Within r2SCAN+rVV10, rutile IrO2(100) with a cubic ZrO2(110) (distorted by relaxation) overlayer (remark: an idealized interface; this method failed its lab check) is found to have an inverse interfacial capacitance density at fixed ionic positions of 2.4 m²/F and an added EOT (electronic response only) of 0.8 Å.
epitaxial SrTiO3 on Si(001), with 6 added O atoms was studied in r2SCAN+rVV10 (remark: an idealized interface; not checked against measurements), where its inverse interfacial capacitance density at fixed ionic positions equals 15.6 m²/F and its added EOT (electronic response only) equals 5.4 Å.